Calculations on a substitutional tin atom paired with hydrogen in an interstitial position in cubic diamond (carbon) with HSE06 hybrid DFT yield an E_bind (Sn_C (q = 0) + Hᵢ (q = +1) → (Sn_C-Hᵢ) (q = +1), > 0 is attractive) of 1.05 eV, an E_bind (Sn_C (q = 0) + Hᵢ (q = 0) → (Sn_C-Hᵢ) (q = 0), > 0 is attractive) of -0.25 eV and an E_bind (Sn_C (q = 0) + Hᵢ (q = -1) → (Sn_C-Hᵢ) (q = -1), > 0 is attractive) of -0.10 eV.
Calculations on the (0001) surface of Na2Co(CO3)2 (R-3) with HSE06, as a correction to r2SCAN+rVV10 yield a surface IP (HSE06) of 4.99 eV and a HSE06 electron affinity of the most stable surface of 0.29 eV.